Computed values

formula & symmetry & case & theory & result \\
\hline
CuAgAl2 & P4/mmm & - & r²SCAN & states at the Fermi level 0.33 per eV per atom \\
double perovskite Ca2MgWO6(010) & - & 5.6 Å thick layer & HISS+SOC & computed smallest direct gap 5.036 eV \\